First-principles data

According to HSE06+D3, Ga2PbBr6 (No. 146) has a cell volume V (hexagonal axes, 27 atoms) of 964.1 Å³ and a volume per atom of 35.71 Å³. At the r2SCAN+rVV10 level, C14H26N2O12Zn (No. 2) shows a cell volume V of 473.0 Å³ and a number of formula units Z of 1. According to r2SCAN+U, BaCeCl4 (No. 15) has a unit cell volume (24 atoms) of 725.0 Å³ and a volume per atom of 30.21 Å³. At the PBE level, CdI2-type CoBr2 shows a volume of the unit cell (3 atoms) of 85.77 Å³.